First-principles data

- Sb incorporated into Ga₃₀In₆N₃₆: VASP (PBE+U) trap energy ET − EV 0.7420 eV, capture barrier for holes 0.289 eV, deep-level transient spectroscopy (DLTS) peak temperature 442 K, radiative electron-capture coefficient Cn 1.31 10⁻¹³ cm³/s
- lithium–oxygen complex in Al₁₇Ga₁₉N₃₆: VASP (PBE+U) trap energy ET − EV 1.157 eV, capture barrier for holes 0.149 eV, deep-level transient spectroscopy (DLTS) peak temperature 499 K, optical emission energy Eem 2.46 eV
- Hg in 1000 nm of Ga16In20N36, doped to 1e18 cm⁻³: VASP (HSE06 on PBE+U geometries) trap energy ET − EV 0.6997 eV, log10 SRH carrier lifetime -8.99 s
- C incorporated into Al₁₀Ga₂₆N₃₆: VASP (HSE06 on PBE+U geometries) trap energy ET − EV 1.162 eV, optical emission energy Eem 2.24 eV, radiative electron-capture coefficient Cn 0.386 10⁻¹³ cm³/s